Calculated properties

Formula  Space group  Method  Theoretical band gap [eV]
BiCs2LiO3  Pnma, #62  HSE06  3.67